Simulation summary

compound  space group  system  theory  result  lab value
Li4 O5 U1  I4/m, No. 87  -  r²SCAN  computed Eg (direct) 2.389 eV  -
Pb4CdS3Se2  I4/mmm  -  evGW0@r²SCAN  computed Eg (direct) 1.070 eV  -
O3 Se1 Sn1 Sr2  Ama2, No. 40  -  GW (G0W0 from r²SCAN)  computed Eg (direct) 4.070 eV  -
In4 O8 Sn1  C2/m, No. 12  uniaxially strained by -2.4% along [001]  r²SCAN  computed Eg (direct) 1.708 eV  -
Ag1 B1 C4 N4  P-43m, No. 215  under biaxial strain of -0.8% in the (001) plane  HSE12  computed Eg (direct) 6.658 eV; median optical transition energy E_med 10.35 eV  -
AgBi3O6  P2/m  on the lattice of CuBi3O6  GGA-PBEsol  computed Eg (direct) 0.771 eV  -
C12H8AgN5O3  C2, No. 5  -  HSE06+D3  computed Eg (direct) 3.349 eV  -
Ba2CaH6  P-3m1  -  WC+SOC  computed Eg (direct) 2.207 eV  -
Cu4 Ge2 Hg1 S2 Se6 Zn1  Cm, No. 8  under biaxial strain of -1.5% in the (001) plane  SCAN0  computed Eg (direct) 1.644 eV  -
Mg1 S1 Se2 Te1 Zn3  Cm, No. 8  -  HSE06  computed Eg (direct) 2.206 eV  -
Mg3Cd3Se2Te4  P3m1  -  PBEsol+D3(BJ)  computed Eg (direct) 0.845 eV  -
NaLiZnTe2  P3m1  +1.5% biaxial strain in the (0001) plane  GLLB-SC  computed Eg (direct) 1.627 eV  -
Ba2 Cd1 H6  Fm-3m, No. 225  using the Ba2MgH6 cell parameters  DD-RSH-CAM  computed Eg (direct) 3.044 eV  -
wurtzite CdS  -  initial structure: wurtzite  LDA  computed Eg (direct) 1.229 eV  band gap 2.4 eV (greenockite)
Cd3 Se5 Te1 Zn3  P3m1, No. 156  -  GW (G0W0 from HSE06)  computed Eg (direct) 1.763 eV  -
O4 Rh1 Sb1  P21/c, No. 14  -  HSE06  computed Eg (direct) 2.597 eV  -